Calculated properties

[r2SCAN+rVV10] NiRuGe4 [Fmmm], neutral missing germanium atom (V_{Ge}), supercell size: 24 atoms: density of states within about 0.4 eV of the Fermi level = 0.400 states/eV per atom
[DFT (PBEsol)] Mo9Nb2Ta [Immm]: density of states within about 0.4 eV of the Fermi level = 0.516 states/eV per atom, shear modulus (Hill average) = 113.8 GPa, Young's modulus (Hill average) = 297.9 GPa, highest zone-centre vibration of the computed cell = 260.7 cm⁻¹, energy of mixing from NbMo3 and TaMo3 in the Fm-3m structure = -0.256 meV/atom, Poisson's ratio (Hill average) = 0.309
[DFT (r2SCAN)] LaMg4Ca3 [P4/mmm], neutral calcium self-interstitial (Ca_{i}), supercell size: 32 atoms: density of states within about 0.4 eV of the Fermi level = 0.795 states/eV per atom
[DFT (PBEsol)] Zr3InN2 [P63/mmc], neutral Zr vacancy (3-fold site), 36-atom cell: density of states within about 0.4 eV of the Fermi level = 0.423 states/eV per atom
[PBEsol+SOC] Ni2UB2C [I4/mmm]: density of states within about 0.4 eV of the Fermi level = 0.980 states/eV per atom, largest spin moment on one atom = 0.807 μB, largest orbital moment on one atom, in size = 1.031 μB
[optB88-vdW] Sn4Ag3Ni5Zr4 [P-43m]: density of states within about 0.4 eV of the Fermi level = 0.382 states/eV per atom
[HSEsol] Ta3WSe8 [P-6m2]: density of states within about 0.4 eV of the Fermi level = 0.395 states/eV per atom
[hybrid DFT (HSE06)] AgW6Se8 [R-3], lattice fixed to that of Cr6AgSe8: density of states within about 0.4 eV of the Fermi level = 0.401 states/eV per atom
[DFT (r2SCAN)] In4PdNi3 [Im-3m]: density of states within about 0.4 eV of the Fermi level = 0.443 states/eV per atom, highest zone-centre vibration of the computed cell = 207.9 cm⁻¹, energy of mixing from PdIn and NiIn in the Pm-3m structure = 24.77 meV/atom
[DFT (PBEsol)] SrAu6Ga4 [P-6m2], neutral Au vacancy (4-fold site), 33-atom cell: density of states within about 0.4 eV of the Fermi level = 0.356 states/eV per atom
[DFT (PBEsol)] AgCu2GaS4 [Pmn21], neutral Ag-on-Ga antisite, 32-atom cell: density of states within about 0.4 eV of the Fermi level = 0.645 states/eV per atom
[DFT (r2SCAN)] CuAu3Mg4 [R-3m], neutral missing gold atom (V_{Au}) (8-fold site), supercell size: 32 atoms: density of states within about 0.4 eV of the Fermi level = 0.278 states/eV per atom
[DFT (PBEsol)] Ni3Co2Fe3Mn2 [Pm], neutral missing cobalt atom (V_{Co}) (next to 2 Co, 4 Fe, 4 Mn and 2 Ni), supercell size: 30 atoms (remark: doubtful): density of states within about 0.4 eV of the Fermi level = 1.184 states/eV per atom, spin polarisation near the Fermi level = -4.10 %, net spin moment of the cell = 28.95 μB, largest spin moment on one atom = 2.396 μB
[optB88-vdW] TaHf5C6 [C2/m]: density of states within about 0.4 eV of the Fermi level = 0.174 states/eV per atom
[DFT (r2SCAN)] Sc3CoGa3Ge2 [P31m], Al substituting for Ge, 1 in 6: density of states within about 0.4 eV of the Fermi level = 0.297 states/eV per atom
[DFT (PBEsol)] Ga2In3PSb4 [Imm2]: density of states within about 0.4 eV of the Fermi level = 0.070 states/eV per atom